Simulation summary

DFT-LDA run on scandium indium telluride ScInTe3 in #36 (remark: doubtful: it includes the strain energy of another functional's geometry) finished: formation energy = -0.7 eV/atom
r²SCAN+rVV10 run on Mg5S4Se in I4/mmm finished: formation energy = -1.7 eV/atom